Computed values

When AgPb4 (Ccce, no. 68) is calculated with r2SCAN, the cell volume V is 584.6 Å³ and the number of atoms in the cell is 20.
When Lu3SnNb3WO16 (P2) is calculated with r2SCAN, the cell volume V (24 atoms) is 294.0 Å³.
When InTe (Immm) is calculated with PET-OMAD-S (machine-learned potential), the cell volume V is 231.8 Å³ and the number of formula units Z is 4.
When SnSi6C2Ge5 (R3m, no. 160) is calculated with PBEsol, the cell volume V (hexagonal axes) is 789.5 Å³ and the number of formula units Z is 3.
When AgAl7 (Fm-3m, no. 225) is calculated with MACE-MPA-0 (machine-learned potential), the cell volume V (32 atoms) is 531.0 Å³.
We ran r2SCAN on AgAl (P63/mmc, no. 194) and found that its cell volume V is 65.83 Å³ and its number of atoms in the cell is 4.
We ran PET-OMAD-S (machine-learned potential) on KHfS2 (R-3m) and found that its cell volume V (hexagonal axes, Z = 3) is 254.3 Å³ and its volume per atom is 21.19 Å³.
When AlGa3Sb4 (P-43m, no. 215) is calculated with PET-MAD-S 1.6 (machine-learned potential), the cell volume V is 232.7 Å³ and the number of formula units Z is 1.
We ran vdW-DF2 on 1T-NbS2 (P-3m1) and found that its cell volume V (3 atoms) is 65.02 Å³.
When RbScGeCl6 (P312, no. 149) is calculated with PET-OMat-S+D3(BJ) (machine-learned potential), the cell volume V is 274.8 Å³ and the number of atoms in the cell is 9.
When Co3GaPb2 (P6/mmm, no. 191) is calculated with r2SCAN, the cell volume V is 110.0 Å³, the number of formula units Z is 1 and the volume per atom is 18.34 Å³.
We ran r2SCAN on Ba5Pt (Pmma, no. 51) and found that its cell volume V (Z = 2) is 620.3 Å³ and its volume per atom is 51.69 Å³.